Q: What does HSE06+D3 give for Br1 Cu2 Se1 (I-42d)?
A: The calculated density is 5.62 g/cm³ and the signed distance to the hull of all other phases (positive above) is 111 meV per atom.

Task: estimate the r²SCAN+rVV10 result for a-Zn0.43Al0.33Sn0.24Ox (remark: a learned potential made the glass).
Answer: mass density (ρ) 4.973 g/cm³, E 108.233 GPa, mean number of nearest neighbours around a cation 4.647, average bond length 1.947 Å and formation energy per atom (E_form) -2.174 eV per atom

Q: What does r²SCAN+rVV10 give for Se4 Ta1 (C2/c)?
A: The calculated density is 6.86 g/cm³, the signed distance to the hull of all other phases (positive above) is 42 meV per atom, the crystal binding energy relative to isolated atoms is 4.40 eV per atom and the total density of states (TDOS) at EF is 0.21 per eV per atom.

Task: estimate the DFT-r2SCAN result for Fe2 Ge3 Pd3 (P63/mcm).
Answer: calculated density 9.58 g/cm³, signed distance to the hull of all other phases (positive above) 61 meV per atom, crystal binding energy relative to isolated atoms 4.43 eV per atom and total density of states (TDOS) at EF 0.23 per eV per atom

Task: estimate the r²SCAN+U+rVV10 result for Fe1 Ge1 Mn1 O4 (Pnma).
Answer: calculated density 5.00 g/cm³

Task: estimate the DFT-r2SCAN result for As1 Sb2 Se2 (C2/m).
Answer: calculated density 5.71 g/cm³, signed distance to the hull of all other phases (positive above) 0 meV per atom and crystal binding energy relative to isolated atoms 2.79 eV per atom

Task: estimate the DFT-r2SCAN result for CdMg4ZnTe6 (Cm).
Answer: calculated density 4.349 g/cm³, average nearest-neighbor distance ⟨dNN⟩ 2.752 Å, lattice constant a 23.62 Å, b-axis length 4.532 Å, c-axis lattice parameter 7.423 Å and interaxial angle β in the conventional cell 90.03 degrees

Q: What does r²SCAN+rVV10 give for amorphous Sn59Al27In14 oxide (remark: a learned potential made the glass)?
A: The mass density (ρ) is 5.920 g/cm³, the E is 142.794 GPa, the mean number of nearest neighbours around a cation is 5.519, the average bond length is 2.021 Å and the formation energy per atom (E_form) is -2.113 eV per atom.

Q: What does r²SCAN+rVV10 give for amorphous silicon aluminum boron oxynitride (Si0.76Al0.13B0.11O0.863N0.678) (remark: a learned potential made the glass)?
A: The mass density (ρ) is 2.606 g/cm³, the E is 136.133 GPa, the mean number of nearest neighbours around a cation is 3.890, the average bond length is 1.680 Å and the formation energy per atom (E_form) is -2.012 eV per atom.

Q: What does DFT-r2SCAN give for ScInTe3 (Cmc21)?
A: The calculated density is 5.24 g/cm³, the signed distance to the hull of all other phases (positive above) is 16 meV per atom and the crystal binding energy relative to isolated atoms is 3.58 eV per atom.

Q: What does DFT-r2SCAN give for Ba3MoOSe4 (Pnma)?
A: The calculated density is 5.55 g/cm³, the signed distance to the hull of all other phases (positive above) is 190 meV per atom and the crystal binding energy relative to isolated atoms is 4.63 eV per atom.

Q: What does r²SCAN+rVV10 give for Cs1 N4 O2 Pa3 (C2/m)?
A: The calculated density is 8.56 g/cm³, the signed distance to the hull of all other phases (positive above) is 50 meV per atom and the crystal binding energy relative to isolated atoms is 6.97 eV per atom.

Q: What does DFT-r2SCAN give for Mn1 Ru1 Ti2 (P4/mmm)?
A: The calculated density is 7.47 g/cm³.

Q: What does DFT-r2SCAN give for Mn4 Nb1 Ti1 (P63mc)?
A: The calculated density is 6.92 g/cm³, the crystal binding energy relative to isolated atoms is 4.09 eV per atom and the total density of states (TDOS) at EF is 0.78 per eV per atom.

Task: estimate the DFT-r2SCAN result for Be2 Se4 Te1 Zn3 (Imm2).
Answer: calculated density 5.067 g/cm³, average nearest-neighbor distance ⟨dNN⟩ 2.383 Å, lattice constant a 3.920 Å, b-axis length 3.931 Å, c-axis lattice parameter 27.97 Å and mean distance between the beryllium site and the 4 closest atoms 2.334 Å

Q: What does r²SCAN+rVV10 give for Co2 Pd1 Se12 Ta4 (C2/m)?
A: The calculated density is 7.75 g/cm³.